Simulation summary

According to r2SCAN+D3(BJ), BiSBr (P21/m) (+1.6% biaxial strain in the (100) plane, other dimensions held) has a lowest optical phonon frequency at Γ (imaginary shown as negative) of 37.29 cm^-1.

At the HSE level, trigonal Ni-Ga-Al compound Ni2Ga2Al (P-3m1, No. 164) (-1% equibiaxial strain in (0001)) shows a lowest optical phonon frequency at Γ (imaginary shown as negative) of 160.4 cm^-1.

According to GGA-PBEsol, orthorhombic Y-Cu-Ga compound Y2Cu2Ga (Cmmm, No. 65) has a lowest optical phonon frequency at Γ (imaginary shown as negative) of 89.82 cm^-1.

At the r2SCAN+D4 level, hexagonal SrCaNBr (P6_3mc, No. 186) (in the unit cell of SrCaNI) shows a lowest optical phonon frequency at Γ (imaginary shown as negative) of 36.32 cm^-1, an average electronic part of the relative permittivity of 4.448, a mean long-wavelength refractive index of 2.109 and a birefringence Δn (ne − no) of -0.049.

According to r²SCAN, cubic europium iron hydride Eu2FeH6 (Fm-3m, No. 225) ((001) biaxial strain, ε∥ = +1%, ε⊥ = 0) has a lowest optical phonon frequency at Γ (imaginary shown as negative) of 101.9 cm^-1.

According to GGA-PBEsol, orthorhombic ordered MoGe0.5Si1.5 (Amm2, No. 38) has a lowest optical phonon frequency at Γ (imaginary shown as negative) of 175.8 cm^-1, a λep of 0.097 and a conduction-electron mean free path at 300 K of 32.18 nm.

At the r²SCAN level, rhombohedral sodium gold aluminum fluoride NaAu2AlF6 (R-3, No. 148) (in the unit cell of NaAg2AlF6) shows a lowest optical phonon frequency at Γ (imaginary shown as negative) of -45.93 cm^-1, an average electronic part of the relative permittivity of 3.098 and a mean long-wavelength refractive index of 1.760.

According to PET-OMat-S (machine-learned potential), tetragonal cobalt platinum palladium silicide Co2PtPdSi2 (P4mm, No. 99) (uniaxially strained by +2.25% along [110], zero transverse strain) has a lowest optical phonon frequency at Γ (imaginary shown as negative) of 77.37 cm^-1.

At the HISS level, cubic Nb-Ru-Rh-Ga compound NbRuRhGa (F-43m, No. 216) shows a lowest optical phonon frequency at Γ (imaginary shown as negative) of 123.1 cm^-1.

At the GGA-PBEsol level, Pb3SnSTe3 (R3m) (+1% uniaxial strain along [0001]) shows a lowest optical phonon frequency at Γ (imaginary shown as negative) of 35.33 cm^-1.

At the r²SCAN level, Zn2SbBr (I-42d) shows a lowest optical phonon frequency at Γ (imaginary shown as negative) of 24.29 cm^-1, an average electronic part of the relative permittivity of 7.212 and a mean long-wavelength refractive index of 2.685.

At the r²SCAN level, trigonal scandium aluminum nitride ScAl5N6 (P3m1, No. 156) shows a lowest optical phonon frequency at Γ (imaginary shown as negative) of 85.96 cm^-1, a lattice thermal conductivity at 300 K, averaged over x, y and z of 105.4 W/(m K), a basal-plane (⊥ c) lattice thermal conductivity at T = 300 K of 139.9 W/(m K) and a direction-averaged lattice contribution to the thermal conductivity at 300 K with every element isotopically pure of 105.5 W/(m K).

According to optB88-vdW, tetragonal tantalum silicide Ta2Si (I4/mcm, No. 140) has a lowest optical phonon frequency at Γ (imaginary shown as negative) of 96.83 cm^-1.

At the HSE level, cubic W-Cr compound WCr2 (Fd-3m, No. 227) shows a lowest optical phonon frequency at Γ (imaginary shown as negative) of 107.4 cm^-1.

According to PET-MAD-S 1.6 (machine-learned potential), monoclinic CsLiSnBr4Cl2 (C2, No. 5) ((001) biaxial strain, ε∥ = -3%, ε⊥ = 0) has a lowest optical phonon frequency at Γ (imaginary shown as negative) of 30.10 cm^-1.

According to PET-OMAD-S (machine-learned potential), CaZnGa2Al (I-4m2) (+3% biaxial strain in the (001) plane, other dimensions held) has a lowest optical phonon frequency at Γ (imaginary shown as negative) of 61.20 cm^-1.